Computed values

formula; symmetry; functional; mh* (ab plane) [m_0]; effective mass of holes in the c direction [m_0]
La6Al2GeS14; P3; DFT (r2SCAN); 2.2; 0.42